BPSi2 (I-42d); GW (G0W0@r2SCAN); computed bandgap: 1.07 eV